First-principles data

tetragonal Nb5Cu4Si4 in #87 by r²SCAN => phonon-limited resistivity at 300 K along the best direction 28.47 μΩ cm